NaRhSi in Pnma by r2SCAN => formation energy -0.50 eV/atom
K3NaI4 in Pm-3m by PBEsol => formation energy -1.56 eV/atom
tetragonal ZrSnPo in P4/nmm by r2SCAN => formation energy -0.60 eV/atom
Al4As3Sb in P3m1 by LDA (remark: doubtful: it includes the strain energy of another functional's geometry) => formation energy -0.36 eV/atom
KHgAu5S4 in P2/m by r2SCAN => formation energy -0.31 eV/atom
NbMnCo2 in Fm-3m by r2SCAN => formation energy -0.23 eV/atom
InSb2Se4Br in P3m1 by r2SCAN+rVV10 => formation energy -0.48 eV/atom
tetragonal AcTeBr in P4/nmm by r2SCAN+D4 => formation energy -2.13 eV/atom
tetragonal K₂CrBr₄ in P4/mmm by r2SCAN+rVV10 => formation energy -1.53 eV/atom
orthorhombic LiCrVTe₃ in Cmc2₁ by r2SCAN+rVV10 => formation energy -0.68 eV/atom
tetragonal YPtSi₃ in I4mm by PBEsol => formation energy -0.81 eV/atom
ErAu in Pm-3m by r2SCAN => formation energy -0.96 eV/atom